- GdNiAl [P-62m]: r2SCAN meta-GGA ratio of absorption cross-section to particle volume for a small sphere suspended in water at wavelengths of 400 to 700 nm 16 μm²/μm³, ratio of absorption cross-section to particle volume for a small sphere suspended in water at wavelengths of 700 to 1350 nm 5.8 μm²/μm³
- intermetallic Nb3Ru [Fm-3m]: mBEEF cell volume per atom 16.3 A^3/atom
- actinium iron plutonium oxide (AcFePuO6) [P312]: r2SCAN+U shifted to the HSE06 gap calculated absorption threshold measured from the band-gap energy 0.03 eV, optical absorption edge at 10 μm⁻¹ (direct transitions only) 3.40 eV, α at 589 nm (direct transitions only) 0.00 per μm, ideal solar cell efficiency for a 0.5 μm thick absorber with direct absorption only 7.6 %
- sodium manganese hafnium sulfide (Na2MnHfS4) [P2/m]: r2SCAN meta-GGA net magnetization 0.00 μB per atom
- LaAgW2O8 [C2/m], (11-1) surface, ending in 2 O over WO: r2SCAN meta-GGA surface energy per unit area 0.64 J m-2
- SrIrIn2, (001) film, about 8 Å thick, with Al for the outermost In: r2SCAN meta-GGA (remark: doubtful) electron work function 3.75 eV
- khatyrkite (CuAl2), dilute Si impurity: r2SCAN meta-GGA (remark: it replaces Cu) solution energy at the solubility limit 0.47 eV, solute relaxation volume 4.1 Å³ per solute atom
- yttrium copper silicide (Y2Cu2Si3) [Cmcm]: r2SCAN meta-GGA R(450 nm) 51 %, R(550 nm) 51 %, R(633 nm) 49 %, R(650 nm) 50 %